Simulation summary

Within r2SCAN+rVV10, LaAcCl6 (P-3, No. 147) is found to have a crystal density of 4.38 g/cm3, an E_compound − E_competing phases of 2 meV per atom and an energy of cohesion of 4.91 eV/atom.
K2CuVO5 (P21/m) was studied in r2SCAN+rVV10, where its formation energy from the elements equals -1.93 eV/atom.